| Compound | Symmetry | Theory | Remark | Result |
|---|---|---|---|---|
| ilmenite-type TiNiO₃ | - | vdW-DF-cx | in its own antiferromagnetic order | net magnetic moment 0.00 μB per formula unit |
| Nb₄RhCu₈Y₃Sr₈O₃₂ | P1 | r²SCAN+U | - | total spin moment per formula unit 2.00 μB |
| Bi₂CaO₆ | P321 | DFT (r2SCAN) | - | total magnetization per formula unit 0.00 μB |
| D022 Al₃V | - | vdW-DF2 | - | total magnetic moment 0.00 μB per formula unit |
| Ni₁₄TaTi | P4/mmm | DFT (r2SCAN) | - | magnetic moment 5.56 μB/formula unit |
| NiAcGe | P4/nmm | DFT-PBEsol | - | total magnetic moment per formula unit 0.00 μB |
| Cd₂HgAsAt₃ | Pmm2 | r²SCAN+rVV10 | - | net moment per formula unit 0.00 μB |
| (NF4)(BF4) | P-43m | r²SCAN+rVV10 | - | magnetic moment 0.00 μB per formula unit |
| Fe(OH)Br | C2/m | r²SCAN+U+rVV10 | - | total magnetic moment 0.00 μB per formula unit |
| Fe₈Zr₃Mg | R3m | DFT (r2SCAN) | - | net magnetic moment 14.36 μB per formula unit |
| CuCo₄Fe₃ | P4/mmm | DFT-PBEsol | another spin order may be lower | total spin moment per formula unit 14.07 μB |
| SnVF4 | C2/c | r²SCAN+U | - | magnetic moment per formula unit 0.00 μB |